Calculated properties

r2SCAN predicts that La3NiAl3Sn2 (P-62m, No. 189) has an unscreened Drude plasma frequency ħω_p of 2.82 eV, a minimum unscreened plasma energy over polarizations of 2.54 eV, a lowest volume plasmon energy Ep of 13.07 eV, an αs (opaque sample) of 47 %, a VLT (10 nm film) of 23 % and a hyperbolic window width of 0.00 eV. PET-MAD-S 1.6 (machine-learned potential) predicts that Ta2Nb2CN (P3m1) (+1% biaxial strain in the (0001) plane) has a lowest optical phonon frequency at Γ (imaginary shown as negative) of 46.40 1/cm. r2SCAN predicts that BaIn3Ge (I4mm, No. 107) has a hyperbolic window width of 0.00 eV and a mean interband ε″ (800–2500 nm) of 38. r2SCAN predicts that CaRuAl4Si2 (P4/mmm, No. 123) has a perceptual lightness L* of 75, a CIELAB a* (+ red, − green) of 1, a CIELAB yellow-blue coordinate b* of 2 and a metric chroma C*ab of 2. r2SCAN predicts that MgIn8Sn2 (C2/m, No. 12) has a Sn 5p PDOS per atom integrated over occupied states of 2.6 and a centre of gravity of the occupied Sn 5p states with respect to the Fermi energy of -2.96 eV. r2SCAN predicts that K2GeF6 (P-3m1, No. 164) has a K 3p PDOS per atom integrated over occupied states of 6.0, a centroid of the occupied K 3p PDOS (E_VBM = 0) of -9.05 eV, a Ge 4s PDOS per atom integrated over occupied states of 0.5, a centroid of the occupied Ge 4s PDOS (E_VBM = 0) of -6.10 eV, a Ge 4p PDOS per atom integrated over occupied states of 0.7 and a centroid of the occupied Ge 4p PDOS (E_VBM = 0) of -3.38 eV. r2SCAN+U+rVV10 predicts that Cs2CuMnCl6 (P4/nmm, No. 129) (T = 300 K) has a wavenumber below which modes carry 50% of the heat in a polycrystal with 100 nm grains of 44 1/cm and a wavenumber below which modes carry 90% of the heat in a polycrystal with 100 nm grains of 111 1/cm. r2SCAN+rVV10 gives amorphous Zn36Mg27Sn22In15 oxide (remark: a learned potential made the glass) a clamped-ion relative permittivity of 3.98 and a static relative permittivity of 13.1. r2SCAN with HSE06 band edges predicts that nitrogen substituting for oxygen (NO) in Ca5ZnO6 (C2/m, No. 12) (8j site at (0.24, 0.34, 0.75), most favorable growth conditions for the defect) (remark: further charges may be stable) has a defect formation energy at the valence band maximum (q = +3) of -1.29 eV, a defect formation energy at the valence band maximum (q = +1) of 1.91 eV, a defect formation energy at the valence band maximum (q = 0) of 3.18 eV and a defect formation energy at the valence band maximum (q = -1) of 5.38 eV. r2SCAN+rVV10 shifted to the HSE06 gap predicts that ZnSbI (Cmcm, No. 63) has a static refractive index n(0) of 2.67, an ion-clamped dielectric constant of 7.10, a refractive index n (λ = 589 nm) of 3.02, a Δn(λ → ∞) of 0.105, an optical anisotropy Δn (589 nm) of 0.227 and a direct absorption edge (α = 1 μm⁻¹) of 2.20 eV. r2SCAN+U predicts that FrMgFeF6 (Imma) has a Fe 3d PDOS per atom integrated over occupied states of 5.5, a centroid of the occupied Fe 3d PDOS (E_VBM = 0) of -5.10 eV, a F 2p PDOS per atom integrated over occupied states of 5.8 and a centroid of the occupied F 2p PDOS (E_VBM = 0) of -2.01 eV. r2SCAN gives the (11-20) facet of HfTiFe3Ga (R3m, No. 160) a surface energy γ of 2.32 J/m2.